First-principles data

La2Pt4CuSb3 in P-4m2 by r2SCAN => permittivity at 633 nm (ε1) 4.0, permittivity at 633 nm (ε2) 16
La2Cu4InSn3 in P-4m2 by r2SCAN => permittivity at 633 nm (ε1) 0.60, permittivity at 633 nm (ε2) 19
Ti3CS in Cmcm by r2SCAN => permittivity at 633 nm (ε1) -1.4, permittivity at 633 nm (ε2) 21
TaMo6 in C2/m by r2SCAN => permittivity at 633 nm (ε1) -0.23, permittivity at 633 nm (ε2) 29
Ir4PtAl5 in P4/mmm by r2SCAN => permittivity at 633 nm (ε1) -3.5, permittivity at 633 nm (ε2) 11
ordered Hf2NiAs0.5P0.5 in Pm by r2SCAN => permittivity at 633 nm (ε1) 2.9, permittivity at 633 nm (ε2) 15
Mg3Ga12Al in P4/mmm by r2SCAN => permittivity at 633 nm (ε1) -52, permittivity at 633 nm (ε2) 22
MoRh6Zn in P4/mmm by r2SCAN => permittivity at 633 nm (ε1) -8.1, permittivity at 633 nm (ε2) 58
TlMo6Se8 in R-3 by r2SCAN => permittivity at 633 nm (ε1) 16, permittivity at 633 nm (ε2) 5.5
Zr2Ir5AlB2 in P4/mbm by r2SCAN => permittivity at 633 nm (ε1) 14, permittivity at 633 nm (ε2) 16
LaBi3 in Cmcm by r2SCAN+rVV10 => permittivity at 633 nm (ε1) -11, permittivity at 633 nm (ε2) 15
BaMgIn in Pnma by r2SCAN => permittivity at 633 nm (ε1) -3.5, permittivity at 633 nm (ε2) 15
MgRuP in P4/nmm by r2SCAN => permittivity at 633 nm (ε1) 7.8, permittivity at 633 nm (ε2) 15
LiGdCu2P2 in P-3m1 by r2SCAN => permittivity at 633 nm (ε1) 11, permittivity at 633 nm (ε2) 16
Nb2IrZn in Pmmm by r2SCAN => permittivity at 633 nm (ε1) 0.03, permittivity at 633 nm (ε2) 23
NiAuO2 in R-3m by r2SCAN+U => permittivity at 633 nm (ε1) 1.5, permittivity at 633 nm (ε2) 2.1